We ran r2SCAN+rVV10 on Sn2InCo3 (P6/mmm) and found that its net moment per formula unit is 0.00 μB.

We ran PBEsol on BeOsTa4Si2 (I4/mcm) and found that its total spin moment is 0.00 μB per formula unit.

When Os2Pu (P63/mmc) is calculated with r2SCAN (remark: doubtful), the total magnetic moment per formula unit is 4.09 μB.

We ran LDA on Mn2Sr2OS2F2 (I4/mmm) and found that its net magnetic moment is 0.00 μB/formula unit.

When Ruddlesden–Popper Sn2Sr3O7 (Cmc21) is calculated with r2SCAN, the magnetic moment is 0.00 μB/formula unit.

When TaNiO4 (I41md) is calculated with r2SCAN+U, the total magnetic moment is 1.00 μB per formula unit.

We ran PBE on IrThSi (I41md) and found that its total moment μ_tot is 0.00 μB per formula unit.

When perovskite MnNaF3 is calculated with r2SCAN+U, the net magnetic moment is 0.00 μB per formula unit.

When Ti5Nb3B8C4 (R-3m) is calculated with r2SCAN, the magnetic moment per formula unit is 0.00 μB.

When Th2LiKO5 (I4/mcm) is calculated with r2SCAN, the magnetic moment is 0.00 μB/formula unit.

When TiCa2O4 (P4122) is calculated with r2SCAN, the total spin moment is 0.00 μB/formula unit.

We ran PBE on LaCrSb2 (P4/nmm) and found that its magnetic moment is 0.00 μB per formula unit.

When CoCr3 (Pm-3n) is calculated with optB88-vdW, the total magnetic moment per formula unit is 1.37 μ_B.

When LuOBr (R-3m) is calculated with HSE06+D3, the magnetic moment is 0.00 μB per formula unit.

We ran HSE06 on RuHf16Zn15O48 (R3) and found that its magnetic moment per formula unit is 0.00 μB.

We ran r2SCAN on Ca2BaKSb2F (I4mm) and found that its magnetic moment is 0.00 μB per formula unit.

We ran r2SCAN+U+rVV10 on TiCrO3 (Cc) (remark: the magnetic order is undecided) and found that its total moment μ_tot is 2.0 μB per formula unit.

When Co2YBaO5 (P4mm) is calculated with r2SCAN+U (remark: the magnetic order is undecided), the magnetic moment is 2.24 μB/formula unit.

We ran r2SCANh on tetragonal BaO2 (I4/mmm) and found that its magnetic moment is 0.00 μB per formula unit.

When Sr4Li4Sb3As (Pm) is calculated with r2SCAN, the net magnetic moment is 0.00 μB per formula unit.

We ran r2SCAN on Ni3Al2Si (P-3m1) and found that its total spin moment is 0.00 μB/formula unit.

When Li9Rh11Ga24 (C2/m) is calculated with r2SCAN, the total magnetic moment per formula unit is 0.00 μ_B.

We ran r2SCAN on La4PbTe3 (I4/mmm) and found that its total magnetic moment per formula unit is 0.00 μB.

We ran r2SCAN+rVV10 on RbLa2F7 (P-3m1) and found that its total magnetic moment is 0.00 μB per formula unit.

When Ga4Rh5Fe (P4/mmm) is calculated with HSEsol (remark: other calculations of this phase find no net moment), the magnetic moment per formula unit is 4.62 μB.

When CsCl-type FeTi is calculated with r2SCAN, the total magnetic moment is 0.00 μB/formula unit.

When Nd3C18Se2F5 (P1) is calculated with r2SCAN+rVV10 (remark: 4f moments left out), the total magnetic moment is 0.00 μB per formula unit.

We ran PBEsol on CrWNi10 (Cm) (remark: doubtful; another spin order may be lower) and found that its total spin moment is 2.10 μB per formula unit.

When TaReB (Pmma) is calculated with r2SCAN, the total magnetic moment per formula unit is 0.00 μ_B.

When Mn2Na3CsF12 (P-4m2) is calculated with r2SCAN (remark: another spin order may be lower), the total magnetic moment is 6.01 μB per formula unit.

When Nb2MnFe2Al (Cmcm) is calculated with rev-vdW-DF2 (remark: another spin order may be lower), the total spin moment is 3.92 μB per formula unit.

We ran LDA on In2ZnRh4Fe (P4/mmm) and found that its total magnetic moment per formula unit is 4.34 μB.